Compound & Space group & System & Theory & Remark & Result \\
\hline
FrCrF6 & R-3m & no spin & vdW-DF2 & doubtful: it includes the strain energy of another functional's geometry & total energy with respect to the ferromagnetically initialized calculation 230.5 meV per Cr atom \\
tetragonal SrCaSi2P4 & I-4, tetragonal & - & r2SCAN meta-GGA & - & ε_inf 8.59; ε_ion 9.50; refractive index 2.93; birefringence magnitude 0.180; normal-incidence reflectivity from ε_∞ 0.241; electronic dipole polarizability 30.6 Å³ per formula unit \\
tetragonal Mg4Zn3In & P4/mmm, tetragonal & - & r2SCAN meta-GGA & - & lightness in the CIE L*a*b* color space 89; color coordinate a* 6; CIELAB yellow-blue coordinate b* -5; chroma (C*_ab) 8 \\
BaSr3Cu8(BO3)8 & P222 & - & r2SCAN+U & - & formation energy per atom -2.18 eV atom⁻¹ \\